* tetragonal NbPO$_5$ [No. 129]: RPBE cell volume 183.4 Å³, number of formula units Z 2, volume per atom 13.10 Å³
* monoclinic SnBr$_4$ [No. 14]: r2SCAN+rVV10 unit cell volume (20 atoms) 709.2 Å³
* cubic BiSe$_2$ [No. 205]: GFN1-xTB (tight binding) unit cell volume (Z = 4) 321.0 Å³
* orthorhombic Ga$_3$Al$_3$N$_5$As [No. 25]: PBEsol cell volume (12 atoms) 149.1 Å³
* monoclinic RbCa$_2$InCl$_6$ [No. 11]: HSE06+D3 cell volume V (20 atoms) 554.4 Å³
* rhombohedral Mg$_7$NbO$_6$(O$_2$)$_5$ [No. 146]: r2SCAN unit cell volume (hexagonal axes, Z = 3) 717.8 Å³
* monoclinic Pa$_2$PN$_5$ [No. 15]: r2SCAN volume of the unit cell 871.0 Å³, number of atoms in the cell 64
* monoclinic LiGaSTe [No. 9]: BLYP unit-cell volume 426.3 Å³, number of atoms in the cell 16, volume per atom 26.64 Å³